- Bi₂CdEu (I4/mmm): r2SCAN+rVV10 total magnetic moment per atom 0.0 μ_B/atom
- SnMg₁₅Ge₈Si₈N₃₂ (P1): r2SCANh total magnetic moment per atom 0.0 μ_B/atom
- NpHTeI (R3m): r2SCAN+rVV10 total magnetic moment per atom 0.8 μ_B/atom
- Ir₆Sr₄O₁₉ (I23): r2SCAN total magnetic moment per atom 0.0 μ_B/atom
- Cs2AmBr6 (P-3m1): r2SCAN+rVV10 total magnetic moment per atom 0.6 μ_B/atom
- Y2Ag2NpS6 (C2/m): r2SCAN total magnetic moment per atom 0.0 μ_B/atom
- Nb₄ScC₄ (C2/m): r2SCAN total magnetic moment per atom 0.0 μ_B/atom
- Co₂Hf₃Sc₂ (C2/m): r2SCAN total magnetic moment per atom 0.0 μ_B/atom
- CeSF (cerium fluorosulfide) (P4/nmm): PBEsol total magnetic moment per atom 0.3 μ_B/atom
- AuBO₂ (Pnma): r2SCAN total magnetic moment per atom 0.0 μ_B/atom
- MnCr₇ (R3̄m): r2SCAN total magnetic moment per atom 0.0 μ_B/atom
- SnRu₂U₂ (P4/mbm): r2SCAN total magnetic moment per atom 0.7 μ_B/atom
- Co₆Fe₉B₂ (I4₁/amd): r2SCAN total magnetic moment per atom 2.1 μ_B/atom
- SnZr₂S₆ (C2/m): r2SCAN+rVV10 total magnetic moment per atom 0.0 μ_B/atom
- PdSb₃ (Im3̄): r2SCAN total magnetic moment per atom 0.0 μ_B/atom
- FeMnNi₂ (Pmm2): HSE12 total magnetic moment per atom 2.1 μ_B/atom
- TcNa₂I₈ (C2/m): r2SCAN+rVV10 total magnetic moment per atom 0.0 μ_B/atom
- MnCrF₆ (R3̄), on the lattice of CrNiF6: PBEsol total magnetic moment per atom 0.1 μ_B/atom
- BaCs₄P (P4/nmm): r2SCAN (remark: the magnetic order is undecided) total magnetic moment per atom 0.1 μ_B/atom
- Ni₉NbAs₂ (P4/mmm): r2SCAN total magnetic moment per atom 0.2 μ_B/atom
- ReCd₁₅O₈Te₈ (C2): r2SCAN (remark: the magnetic order is undecided) total magnetic moment per atom 0.1 μ_B/atom
- NbHf₂Co₂N₅ (Cm): r2SCAN total magnetic moment per atom 0.0 μ_B/atom
- Bi₂ZnCa (P4/nmm): r2SCAN total magnetic moment per atom 0.0 μ_B/atom
- Cs28HgZn7P14 (R-3): HSE06 total magnetic moment per atom 0.0 μ_B/atom